Simulation summary

orthorhombic ScSbTe₃ (Pnma, No. 62); HSE06+D3; total magnetic moment per atom: 0.00 μB per atom
tetragonal Y₂TiPt₄Ga₃ (P-4m2, No. 115); r2SCAN meta-GGA; total magnetic moment per atom: 0.04 μB per atom